Computed values

compound	space group	system	theory	result	lab value
Cu2MgSiTe4	I-42m	hole carriers	HSE06 + SOC	maximum power factor divided by relaxation time at 600 K with a Seebeck coefficient magnitude of at least 100 μV/K 18 ×10¹⁰ W/(m K² s); maximum power factor divided by relaxation time at 900 K with a Seebeck coefficient magnitude of at least 100 μV/K 37 ×10¹⁰ W/(m K² s)	-
corundum-type Ti2O3	R-3c	-	DFT-r2SCAN	theoretical density 4.63 g cm⁻³; ΔE vs. competing phases -21 meV per atom; E<sub>coh</sub> 6.74 eV per atom; total density of states (TDOS) at E<sub>F</sub> 0.22 per eV per atom	density = 4.53 g/cm³ (298 K), cohesive energy = 6.641 eV per atom (heats of formation)
TaNbGe	Pnma	-	DFT-r2SCAN	ρλ product along the least favorable axis 30.6 ×10⁻¹⁶ Ω m²	-
aluminate sodalite Sr<sub>4</sub>Al<sub>6</sub>WO<sub>16</sub>	I-43m	free holes	r2SCAN + SOC	Seebeck coefficient α for a doping density of 1e+18/cm³ at room temperature 581 μV/K; Seebeck coefficient α for a doping density of 1e+19/cm³ at room temperature 384 μV/K; Seebeck coefficient α for a doping density of 1e+20/cm³ at room temperature 196 μV/K; Seebeck coefficient α for a doping density of 1e+21/cm³ at room temperature 60 μV/K	-